monoclinic RuSbS [P2₁/c], substitutional O on the S site (O_S) by r2SCAN with HSE06 band edges (remark: further charges may be stable) → PL FWHM (300 K, hole capture, initial charge -1) 0.29 eV
rhombohedral KRbO [R3̄m] by PET-OMat-S (machine-learned potential) (remark: doubtful: it relaxed to a cell whose proportions differ from the given one's by over 8%) → elastic stiffness c44 16.36 GPa, VRH Poisson's ratio 0.276, longitudinal acoustic velocity (polycrystalline average) 2.925 km/s, transverse sound velocity v_t of the polycrystalline aggregate 1.627 km/s, Θ_D (elastic) 183.2 K